| Compound | Space group | Theory | Remark | Total magnetic moment [μB per formula unit] |
|---|---|---|---|---|
| Ni3V2O8 | Cmce | DFT-r2SCAN | the magnetic order is undecided | 2.00 |